With PET-OMat-S (machine-learned potential), we obtain for TaV2Co5 [Cmmm] an energy of mixing from V3Co5 and Ta3Co5 in the Cmmm structure of 36.58 meV/atom.